Simulation summary

tetragonal intermetallic Pt2Al3 in #139 by PBEsol -> unit cell volume 146.6 Å³, number of formula units Z 2, volume per atom 14.66 Å³
tetragonal barium strontium ruthenium oxide (BaSrRu2O6) in #123 by PBEsol -> unit cell volume (10 atoms) 123.5 Å³
InGa2NSb2 in Cm by PBEsol -> unit cell volume (Z = 2) 276.2 Å³
cubic tungsten germanide (WGe63) in #215 by r2SCAN -> unit cell volume (Z = 1) 1466 Å³
orthorhombic HgZn2SSe2 in #44 by MACE-MPA-0 (machine-learned potential) -> cell volume V 296.6 Å³, number of formula units Z 2
tetragonal scandium iridium iron boride (ScIrFeB2) in #119 by MACE-MPA-0 (machine-learned potential) -> unit cell volume 113.6 Å³, number of atoms in the cell 10, volume per atom 11.36 Å³
orthorhombic vanadium tungsten nitride (VWN2) in #31 by r2SCAN -> cell volume V (Z = 2) 90.70 Å³
Y3CdN in Imma by r2SCAN -> unit-cell volume (20 atoms) 446.0 Å³, volume per atom 22.30 Å³
monoclinic OsAsP in #10 by PBEsol -> unit cell volume 94.43 Å³, number of formula units Z 2, volume per atom 15.74 Å³
ZnSnAsP in Cc by r2SCAN+D3(BJ) -> unit cell volume 376.3 Å³, number of atoms in the cell 16, volume per atom 23.52 Å³
L21 HfAu2In by WC -> unit cell volume 301.7 Å³, number of atoms in the cell 16
tetragonal Al in #141 by PW91 -> unit cell volume (4 atoms) 77.10 Å³, volume per atom 19.28 Å³
monoclinic La6SbSe3S2 in #12 by r2SCAN+rVV10 -> unit cell volume 678.7 Å³, number of atoms in the cell 24
tetragonal indium vanadium oxide (InVO4) in #141 by PBEsol -> conventional cell volume 292.8 Å³, number of atoms in the cell 24
tetragonal intermetallic MgZr2Au in #99 by WC -> unit cell volume (Z = 1) 82.19 Å³, volume per atom 20.55 Å³
trigonal Hg5ZnSe2Te4 in #156 by r2SCAN+rVV10 -> volume of the conventional unit cell 380.1 Å³, number of formula units Z 1
rhombohedral sodium zirconium sulfide (NaZrS2) in #166 by r2SCAN+SOC -> cell volume V (hexagonal axes, 12 atoms) 237.7 Å³
monoclinic Al3InP2AsSb in #6 by PBEsol -> volume of the conventional unit cell 194.5 Å³, number of formula units Z 1
CuSn4 in Ccce by N12 -> cell volume 463.7 Å³, number of formula units Z 4, volume per atom 23.18 Å³
monoclinic Pb2CdS2Se in #8 by PBEsol -> unit-cell volume (12 atoms) 307.5 Å³
orthorhombic bismuth scandium selenide (BiScSe) in #62 by r2SCAN -> conventional cell volume (Z = 4) 313.8 Å³, volume per atom 26.15 Å³
tetragonal CsO2 in I4/mmm by PET-OMAD-S (machine-learned potential) -> unit-cell volume 132.8 Å³, number of formula units Z 2
monoclinic Co3NiSiGe in #6 by PET-OMat-S (machine-learned potential) -> conventional cell volume 134.2 Å³, number of formula units Z 2
tetragonal Al2CO in #122 by r2SCAN -> unit cell volume (16 atoms) 178.7 Å³